Simulation summary

| crystal | space group | theory | result |
|---|---|---|---|
| AuCuGaInSeTe3 | P1, No. 1 | HSE06 | unit cell volume (8 atoms) 231.0 Å³; volume per atom 28.87 Å³ |
| As2SSc3 | P-3m1, No. 164 | PBEsol | volume of the unit cell (Z = 1) 113.8 Å³; volume per atom 18.97 Å³ |